Zr3Mn2Fe (P4/mmm) by r2SCAN => unscreened plasma energy of free electrons 4.87 eV, least unscreened plasma energy over polarisations 3.92 eV, lowest plasmon 16.24 eV, plasmonic quality −ε1/ε2 at 633 nm 0.06, sunlight absorbed by an opaque piece 42 %, daylight through a 10 nm film 33 %
SnNi2Pu2 (P4/mbm) by r2SCAN+rVV10 => volume 19.5 Å³/atom
PdNi3Ca2Sb4 (P-4m2) by r2SCAN => interband ε2 (3 eV) 9.3, interband ε2 (5 eV) 7.8
Ga2Zn4Ba3 (C2/m) by r2SCAN => colour CIELAB (L*) 76, colour CIELAB (a*) 6, colour CIELAB (b*) 16, colour CIELAB (C*) 18
GaZn2Ba (Amm2) by r2SCAN (remark: metallic, and in good metals electrons carry most of the heat) => bulk over shear modulus 2.03, longitudinal sound speed 3.54 km/s, transverse sound speed 1.93 km/s, mean sound speed 2.15 km/s, Debye temperature 222 K, minimum lattice thermal conductivity 0.50 W/(m K)
NaLi2N2H3 (Pm) by r2SCAN => field gradient Vzz (Na) 1.29 ×10²¹ V/m², field gradient's asymmetry (Na) 0.76, quadrupole coupling size (Na) 3.25 MHz, highest NQR line (Na) 1.77 MHz
AlRu3Y2 (R-3m) by r2SCAN => interband ε2 (0.5 eV) 73, interband ε2 (0.75 eV) 66, interband ε2 (1 eV) 48, interband ε2 (1.25 eV) 41, interband ε2 (1.5 eV) 31, interband ε2 (2 eV) 22
BiCu3O8Se2I (Pmmn) by r2SCAN+rVV10 => magnetic moment 0.20 μB/atom